First-principles data

Q: What does DFT (r2SCAN) give for Mn$_5$P$_4$ (space group I4/m)?
A: The magnetic moment is 0.00 μB per atom.

Task: estimate the r2SCAN+U result for CaNi$_4$O$_8$ (space group R$\bar{3}$m).
Answer: magnetic moment 0.00 μB per atom

Task: estimate the r2SCAN+rVV10 result for BeFeF4 (space group Cmcm) (remark: the magnetic order is undecided).
Answer: magnetic moment 0.67 μB per atom

Q: What does r2SCAN+rVV10 give for BeCO3 (space group I41/acd)?
A: The magnetic moment is 0.00 μB per atom.